Computed values

Rb2C6O4Br2·2H2O [P21/c, No. 14] by r2SCAN+rVV10 -> nearest-neighbour H–O distance 0.97 Å, nearest-neighbour C–O distance 1.25 Å, smallest carbon–carbon separation d_min 1.40 Å, nearest-neighbour C–Br distance 1.90 Å, nearest-neighbour Rb–O distance 2.82 Å
CrWF6 [R-3] by r2SCAN+U -> average Cr vibrational frequency ω_av 344 1/cm, average W vibrational frequency ω_av 161 1/cm, average F vibrational frequency ω_av 323 1/cm
Sb2OTe2 [C2/m, No. 12], V_{Te} defect, Wyckoff 4i, x = 0.35, y = 0, z = 0.41, growth conditions giving the defect its lowest formation energy by r2SCAN+rVV10 with HSE06 band edges (remark: further charges may be stable) -> formation energy ΔE_f with the Fermi level at the center of the bandgap 0.63 eV
TaNbRhIr [I-4m2, No. 119] by r2SCAN -> V_zz at the Rh nucleus 3.74 ×10²¹ V/m², EFG asymmetry parameter η at the Rh site 0.00
Ga2Ge2O7 [C2/m, No. 12] by r2SCAN, without spin-orbit coupling, over all directions -> CBM effective mass 0.29 m_e
LiGaSbH [P3m1, No. 156] by SevenNet-l3i5+D3(BJ) (machine-learned potential) (remark: without LO-TO splitting) -> highest-frequency Γ mode without LO–TO splitting 1493 1/cm
TeO2 [Fdd2, No. 43], H_{i} defect, in the growth limit that most favours this defect by r2SCAN with HSE06 band edges -> formation energy (charge +1, Fermi level at VBM) -1.59 eV, formation energy (charge 0, Fermi level at VBM) 1.76 eV, formation energy (charge -1, Fermi level at VBM) 4.44 eV
Sr2MgH6 [P-3m1, No. 164], Li_{Mg} defect, in equilibrium with the host's decomposition products by r2SCAN with HSE06 band edges -> formation energy ΔE_f with the Fermi level at the center of the bandgap 1.23 eV
Ta3Nb2Ag [P4/mmm] by PBEsol -> bulk modulus 185 GPa
MoF5 [Pbcm, No. 57] by r2SCAN+U+rVV10 -> energy above the convex hull 9 meV atom⁻¹, ρ_calc 3.64 g/cc [measured: MoF5 (C2/m): density = 3.5 g/cm³]
alpha-As2Se3 by DD-RSH-CAM -> calculated maximum bandgap in the neighbourhood of the Fermi energy 2.111 eV, calculated energy gap between occupied and unoccupied states 2.111 eV [measured: optical gap = 2.0 eV (monoclinic, single crystal, 10 K, direct-transition fit to absorption edge)]
rhombohedral NaErS2 (10-14)/tetragonal CuInSe2 (110) stack by r2SCAN+rVV10 with HSE06 band edges (remark: 4f levels left out) -> VBO (NaErS2 − CuInSe2) -1.39 eV, CBO (NaErS2 − CuInSe2) 1.01 eV
MgGa2SeS2Te [P1] by rMS-RPBEl -> CBM effective mass 0.25 m_e
ordered Ba0.5Sr0.5Ag2Al [C2/m, No. 12], 2:2 superlattice by r2SCAN -> avg. distance from Ba to its 19 NNs 3.831 Å, avg. distance from Sr to its 19 NNs 3.787 Å
SnBi3 [Pmmn] by r2SCAN+rVV10 -> ρλ along the worst axis 28.1 ×10⁻¹⁶ Ω m²
NaHg2O2I [P6222, No. 180] by r2SCAN -> root-mean-square displacement of sodium along the c axis at 298 K 0.143 Å, u_rms of Na perpendicular to c at 298 K 0.165 Å, root-mean-square displacement of mercury along the c axis at 298 K 0.149 Å, u_rms of Hg perpendicular to c at 298 K 0.116 Å, root-mean-square displacement of oxygen along the c axis at 298 K 0.162 Å, u_rms of O perpendicular to c at 298 K 0.118 Å
HgPb2SnTe4 [P2/m] by MACE-MPA-0 (machine-learned potential) -> bulk modulus 38 GPa
BaTaF7 [Pa-3, No. 205], self-trapped electron by r2SCAN -> energy gain upon self-trapping 1.36 eV, E_c − E_t 2.78 eV, distortion energy E_dist 1.42 eV, activation energy for hopping 0.39 eV
ordered In0.75Ga0.25N [Cm, No. 8], V_{Ga} defect, in equilibrium with the host's decomposition products by r2SCAN with HSE06 band edges -> formation energy (charge +3, Fermi level at VBM) 2.35 eV, formation energy (charge +2, Fermi level at VBM) 3.07 eV, formation energy (charge +1, Fermi level at VBM) 3.51 eV, formation energy (charge 0, Fermi level at VBM) 4.51 eV
cubic PbS (100)/cubic Rb2Se (111) stack by r2SCAN+rVV10 with HSE06 band edges -> VBO (PbS − Rb2Se) 0.799 eV, CBO (PbS − Rb2Se) -1.39 eV
BaTi4(PO4)6 [R-3, No. 148], T = 600 K by r2SCAN -> phonon frequency at which cumulative κ_lat reaches 50% of the total 115 1/cm, phonon frequency at which cumulative κ_lat reaches 90% of the total 404 1/cm
Co5Ni2, (001) film, ~11 Å slab cut parallel to {210} of the cubic parent structure, with Cu occupying the outermost Co sites by HISS (remark: doubtful: the run may have ended in a false, metastable or unconverged electronic or spin state) -> magnetic moment 1.33 Bohr magnetons per atom
PtSe2O5 [C2/c, No. 15], T = 600 K by r2SCAN+rVV10 -> lattice thermal conductivity along the a axis within a single 100 nm grain 1.0 W/(m·K), b-axis lattice thermal conductivity of a single 100 nm grain 1.5 W/(m·K), c-axis lattice thermal conductivity of a single 100 nm grain 2.3 W/(m·K)
GeTe [Pnma] by HSE06+SOC -> intrinsic S_aa(300 K) -837 μV/K, intrinsic S_aa(600 K) -528 μV/K, intrinsic S_aa(900 K) -416 μV/K, undoped b-axis Seebeck coefficient at room temperature 610 μV/K, undoped b-axis Seebeck coefficient at 600 K 404 μV/K, undoped b-axis Seebeck coefficient at 900 K 324 μV/K